{"compound": "TaPd2Cu", "space_group": "No. 139", "method": "DFT-r2SCAN", "plasma energy ħω_p [eV]": 2.89, "rms Fermi velocity ⟨v_F²⟩^(1/2) [×10⁵ m/s]": 3.25, "ρ0 × λ [×10⁻¹⁶ Ω m²]": 23.1, "ωp,min [eV]": 2.32, "ωp,max [eV]": 3.13, "resistivity–mean free path product along the best axis [×10⁻¹⁶ Ω m²]": 21.8}
{"compound": "HfVS3Te", "space_group": "No. 156", "system": "(0001) in-plane biaxial strain of +3%", "method": "PBEsol+DMFT", "computed band gap [eV]": 0.00}
{"compound": "Y2ScRu", "space_group": "Imm2", "system": "99Ru Mössbauer spectrum", "method": "DFT-r2SCAN", "Ru Mössbauer isomer shift with respect to ruthenium metal [mm/s]": 0.01, "Ru quadrupole coupling constant [mm/s]": -0.67, "Vzz(Ru) [×10²¹ V/m²]": -8.64, "EFG asymmetry parameter η at the Ru site": 0.90}
{"compound": "La5Ni2Ga3", "space_group": "Cmcm", "method": "DFT-r2SCAN", "ρ_calc [g/cm³]": 6.81}
{"compound": "Ni2Pd13", "space_group": "P-1", "method": "DFT-r2SCAN", "K0 [GPa]": 181}
{"compound": "CuAlCr4S8", "space_group": "No. 216", "method": "DFT-r2SCAN", "K0 [GPa]": 98}
{"compound": "MnRuRh6", "space_group": "No. 123", "method": "DFT-r2SCAN", "single-crystal elastic constant C11 [GPa]": 478, "single-crystal elastic constant C12 [GPa]": 101, "single-crystal elastic constant C13 [GPa]": 182, "single-crystal elastic constant C33 [GPa]": 412, "single-crystal elastic constant C44 [GPa]": 193, "single-crystal elastic constant C66 [GPa]": 101}
{"compound": "Cs2CaMnI6", "space_group": "No. 164", "method": "r²SCAN+U+rVV10", "Cs 5p PDOS per atom integrated over occupied states": 6.0, "centre of gravity of the occupied Cs 5p states with respect to the top of the valence band [eV]": -7.73, "Mn 3d PDOS per atom integrated over occupied states": 5.3, "centre of gravity of the occupied Mn 3d states with respect to the top of the valence band [eV]": -3.78, "I 5p PDOS per atom integrated over occupied states": 5.7, "centre of gravity of the occupied I 5p states with respect to the top of the valence band [eV]": -1.50}
{"compound": "Zr8C4O3", "space_group": "No. 12", "method": "DFT-r2SCAN", "average Bader charge of Zr [e]": 1.68, "average Bader charge of C [e]": -2.23, "average Bader charge of O [e]": -1.52}
{"compound": "BeSe2", "space_group": "No. 205", "method": "DFT-PBEsol", "remark": "doubtful", "direction-averaged optical dielectric constant": 14.14, "n_avg (long-wavelength limit, mean over directions)": 3.760}
{"compound": "germanium telluride", "space_group": "No. 62", "system": "electrons as charge carriers", "method": "r²SCAN with spin–orbit coupling", "remark": "The undoped crystal's own electrons and holes change the coefficient by 10 μV/K or more up to 10¹⁹ per cm³ at 600 K and up to 10¹⁹ at 900 K, and the second set's often at heavier doping and lower temperature too. Those values hang on the gap, and on giving electrons and holes the same relaxation time. r2SCAN usually makes a gap too narrow. HSE06 gives these bands a gap of 0.48 eV", "thermopower at 900 K for a doping level of 1e+18 cm⁻³ [uV/K]": -65, "thermopower at 900 K for a doping level of 1e+19 cm⁻³ [uV/K]": -147, "thermopower at 900 K for a doping level of 1e+20 cm⁻³ [uV/K]": -190, "thermopower at 900 K for a doping level of 1e+21 cm⁻³ [uV/K]": -82}
{"compound": "terbium formate", "space_group": "No. 160", "method": "DFT-r2SCAN", "remark": "signs depend on the cell's orientation", "electronic term of the EO tensor element r22 [pm/V]": -0.95, "electronic term of the EO tensor element r51 [pm/V]": 0.08, "electronic term of the EO tensor element r33 [pm/V]": 0.26, "electronic term of the EO tensor element r13 [pm/V]": 0.08}
{"compound": "Ti2SnO6", "space_group": "No. 162", "method": "DFT-r2SCAN", "bulk modulus (K) [GPa]": 219}
{"compound": "Na2EuF6", "space_group": "No. 38", "method": "DFT-r2SCAN", "average Bader charge of Na [e]": 0.91, "average Bader charge of Eu [e]": 2.46, "average Bader charge of F [e]": -0.71}
{"compound": "BeZnSi2P4", "space_group": "I-4", "method": "DFT-r2SCAN", "remark": "signs depend on the cell's orientation", "electronic term of the EO tensor element r63 [pm/V]": 1.70, "electronic term of the EO tensor element r41 [pm/V]": 1.67, "electronic term of the EO tensor element r51 [pm/V]": 0.08, "electronic term of the EO tensor element r13 [pm/V]": 0.08}
{"compound": "Mg3ZnO4", "space_group": "Pm-3m", "system": "O vacancy, site 3d at 0.5 0 0", "method": "r²SCAN with HSE06 band edges", "remark": "further charges may be stable", "zero-phonon line for electron capture in charge state +2 [eV]": 2.25, "dFC (electron capture, initial charge state +2) [eV]": 1.07, "average phonon energy ⟨ħω⟩ for electron trapping at a defect of charge +2 [meV]": 59, "lower bound to the Huang-Rhys S factor for electron capture at a centre in charge state +2": 18.2, "classical energy barrier to non-radiative electron capture by the defect in charge state +2 [eV]": 0.32, "free-to-bound emission peak (radiative electron capture, initial q = +2) [eV]": 1.17}